First-principles data

Crystal & Space group & System & Functional & Result \\
\hline
MnPS$_{3}$ (manganese thiophosphate) & R$\bar{3}$, no. 148 & evaluated at temperature T = 600 K & r2SCAN+rVV10 & lattice thermal conductivity along the a axis 3.0 W/m-K; b-axis lattice thermal conductivity 3.0 W/m-K; lattice thermal conductivity κ$_{l}$ in the c direction 0.84 W/m-K \\
Bi$_{2}$Si$_{3}$O$_{9}$ & P6$_{3}$/m, no. 176 & evaluated at temperature T = 300 K & r²SCAN & lattice thermal conductivity 2.7 W/m-K; κ$_{L}$ (isotopically pure) 2.7 W/m-K; lattice thermal conductivity of a polycrystal with 100 nm grains 1.8 W/m-K; thermal diffusivity of the lattice 1.3 mm²/s; isochoric heat capacity per unit volume 2.04 MJ/(m³ K); heat-capacity-weighted anharmonic linewidth (% of frequency) 2.3 \\